DFT results

With r2SCAN+rVV10, we obtain for hexagonal ZnPbSSe [P6_3mc, No. 186] (at 3 GPa) (remark: without LO-TO splitting) a highest zone-center phonon frequency of 279 cm⁻¹.

Calculations on cubic AuScSr2S6 [Fm-3m, No. 225] with PET-OMat-S (machine-learned potential) (remark: without LO-TO splitting) yield a highest zone-center phonon frequency of 388 cm⁻¹.

With vdW-DF, we obtain for LuHBrI [P63mc] (remark: without LO-TO splitting) a highest zone-center phonon frequency of 929 cm⁻¹.

Calculations on Na2CaSnSTe3 [Cm] with r2SCAN (remark: without LO-TO splitting) yield a highest zone-center phonon frequency of 315 cm⁻¹.

Calculations on orthorhombic RuYO3 [Pnma, No. 62] with r2SCAN (remark: without LO-TO splitting) yield a highest zone-center phonon frequency of 629 cm⁻¹.

With PBEsol, we obtain for tetragonal AgPt2Zr [I4/mmm, No. 139] (remark: without LO-TO splitting) a highest zone-center phonon frequency of 202 cm⁻¹.

Calculations on tetragonal Ga2CS [I-42d, No. 122] ((100) biaxial strain, ε = -3.6%) with PBEsol (remark: without LO-TO splitting) yield a highest zone-center phonon frequency of 720 cm⁻¹.

With r2SCAN, we obtain for ScAuGe [P63mc] (remark: without LO-TO splitting) a highest zone-center phonon frequency of 255 cm⁻¹.